Simulation summary

formula & space group & case & method & result \\
\hline
B34O9S28 & P1 & - & r2SCAN+rVV10 & net magnetic moment 0.00 μB/atom \\
ZrBaN$_{2}$ & P4/nmm, No. 129 & - & r2SCAN meta-GGA & density 5.83 g/cm³; energy above competing phases -136 meV/atom; cohesive energy 5.85 eV/atom \\
WSe$_{2}$ & P-6m2, No. 187 & - & r2SCAN+rVV10 & vibrational free energy (50 K) 35 meV/atom; vibrational free energy (100 K) 32 meV/atom; vibrational free energy (200 K) 15 meV/atom; vibrational free energy (298 K) -11 meV/atom; vibrational free energy (600 K) -136 meV/atom; vibrational free energy (1000 K) -360 meV/atom \\
MoSeS & P-6m2, No. 187 & S-on-Se antisite, at the allowed chemical potentials that minimize its formation energy & r2SCAN+rVV10 with HSE06 band edges & formation energy with Fermi level at valence band top (charge 0) -0.06 eV \\
InAs$_{0.5625}$P$_{0.375}$Sb$_{0.0625}$/InAs$_{0.9375}$P$_{0.0625}$ interface, (001) orientation, at the in-plane lattice constant of GaSb & - & - & HSE06 + SOC & electron barrier from the first layer into the second -0.132 eV; hole barrier from the first layer into the second -0.006 eV; calculated first layer's gap 0.441 eV; calculated second layer's gap 0.303 eV \\
PdNiTaTi & P4mm, No. 99 & - & r2SCAN meta-GGA & field gradient Vzz (Pd) -7.46 ×10²¹ V/m²; field gradient's asymmetry (Pd) 0.00; quadrupole coupling size (Pd) 119 MHz; highest NQR line (Pd) 35.7 MHz \\
ordered In$_{0.5}$Al$_{0.5}$As & R3m, No. 160 & - & HSE06 + SOC & undoped conductivity over relaxation time (900 K) 0.0013 ×10¹⁸ per Ω m s \\
Au$_{5}$Ag & P4/mmm, No. 123 & - & r2SCAN meta-GGA & mean Bader charge (Ag) 0.23 e; mean Bader charge (Au) -0.05 e \\